r²SCAN+U gives trigonal LiSrNiF₆ [P-31c, No. 163] an average Bader charge of Li of 0.92 e, an average Bader charge of Sr of 1.76 e, an average Bader charge of Ni of 1.90 e and an average Bader charge of F of -0.76 e.

DFT-r2SCAN predicts that Ca2Ni2Ag [Immm] has a Ca 3d projected DOS at the Fermi level (states/eV per Ca atom) of 0.20, a Ni 3d projected DOS at the Fermi level (states/eV per Ni atom) of 0.42 and an Ag 4d projected DOS at the Fermi level (states/eV per Ag atom) of 0.053.

DFT-r2SCAN gives a disordered solid solution of Hf₀.₅Mg₀.₅Rh [Pm-3m, No. 221] a mean atomic volume of 16.0 Å3/atom.

DFT-r2SCAN gives MnIr3 [I4/mmm] a maximum local spin magnetic moment μ_spin within a sphere of 3.51 Bohr magnetons.